formula; symmetry; method; result
Cs2MoCl6; Fm-3m; MACE-MPA-0 (machine-learned potential); cell volume (Z = 4) 1254 Å³
Mg2ZnO3; P63mc; PBEsol; "unit cell volume 142.3 Å³; number of atoms in the cell 12"
Ba2Mg4PbSb3; P-4m2; PET-OMat-S (machine-learned potential); conventional cell volume (Z = 1) 310.1 Å³
Ca2FeP2; Ibam; r²SCAN; "unit-cell volume (20 atoms) 429.4 Å³; volume per atom 21.47 Å³"
In3GaSb4; Amm2; HSE06; unit cell volume (16 atoms) 565.1 Å³
Ga2PAs; P3m1; LDA; "conventional cell volume 251.0 Å³; number of formula units Z 3"
CaIn2Te4; I-42m; r²SCAN+rVV10; conventional cell volume (14 atoms) 542.4 Å³
IrAlSi; F-43m; r²SCAN; "cell volume 190.1 Å³; number of formula units Z 4"
Nb2O2I3Br; P1; rVV10; "unit cell volume 211.4 Å³; number of formula units Z 1"
Hg3Zn2Be5Te10; I-42d; r²SCAN; unit cell volume (80 atoms) 2166 Å³
Mg3Zn3N4; R32; HSE06; unit-cell volume (hexagonal axes, 30 atoms) 344.4 Å³
Ti3MoC4; C2/m; r²SCAN; "unit cell volume (16 atoms) 162.0 Å³; volume per atom 10.12 Å³"